Computed values

compound, space group, case, method, cleavage energy Ecl [J/m²]
rhombohedral ordered InSe₀.₅S₀.₅, No. 160, "freestanding sheet, 2 layers", PBE+D3(BJ), 0.31